formula & symmetry & method & spectral extent of optical hyperbolicity [eV] & avg. Im ε$_{inter}$ for λ from 800 to 2500 nm \\
\hline
IrPd$_{2}$Ga$_{2}$ & Cmmm & r2SCAN & 0.00 & 23 \\